Simulation summary

Al4GaAs4Sb [Imm2, orthorhombic] by PET-MAD-S 1.6+D3(BJ) (machine-learned potential) → lowest optical phonon at the zone centre (negative if imaginary) 58.32 cm⁻¹, mean lattice thermal conductivity at 300 K 31.56 W/(m K), mean lattice thermal conductivity at 300 K with a single isotope of each element 31.96 W/(m K)
SnCuNa2Se4 [I-4, tetragonal] by r2SCAN+rVV10 → energy above hull 57 meV/atom, cohesive energy 3.29 eV/atom, density 4.44 g/cm³, formation energy with spin-orbit coupling -0.701 eV/atom
AuBa4N [Cmcm, orthorhombic] by r²SCAN → elastic constant (C11) 22.0 GPa, elastic constant (C12) 7.9 GPa, elastic constant (C13) 13.1 GPa, elastic constant (C22) 20.9 GPa, elastic constant (C23) 12.8 GPa, elastic constant (C33) 26.5 GPa
RhNa3F6 [Fm-3m, cubic] by r2SCAN+rVV10 → density 3.51 g/cm³, energy above competing phases 113 meV/atom, cohesive energy 3.94 eV/atom
YLiTe2 [I4_1/amd, tetragonal] by r²SCAN → lowest optical phonon at the zone centre (negative if imaginary) 52.44 cm⁻¹
In5Sr [Cmmm, orthorhombic] by r²SCAN → formation energy -0.27 eV/atom
ilmenite zinc metastannate by r²SCAN → mean Bader basin volume (Zn) 9.4 Å³, mean Bader basin volume (Sn) 10.1 Å³, mean Bader basin volume (O) 12.5 Å³
GaZnAgTe3 [Cm, monoclinic] by r2SCAN+rVV10 and r2SCAN → largest longitudinal e 0.11 C/m², largest longitudinal d 2.2 pC/N, largest shear d 5.0 pC/N, size of hydrostatic d 0.7 pC/N, largest longitudinal g 20.8 mV m/N, largest thickness coupling k2 0.1 %
In3Y5 [I4/mcm, tetragonal] by r²SCAN → magnetic moment 0.14 μB/atom
MgAg2SiS4 [I-4, tetragonal], lithium substitutional on magnesium, in the growth that favours it most by r2SCAN with HSE06 band edges → formation energy with Fermi level in mid gap -0.34 eV
LiCsTeCl6 [P312, trigonal], at 8 GPa by r2SCAN+D4 → lowest optical phonon at the zone centre (negative if imaginary) -64.32 cm⁻¹, mean electronic relative permittivity 3.836, long-wavelength refractive index (mean over directions) 1.959, birefringence (extraordinary less ordinary index) -0.023
chalcopyrite LiInS2 [I-42d] by HSE → calculated band gap 3.31 eV [experiment: LiInS2 (Pna21): band gap 3.59 eV (298 K)]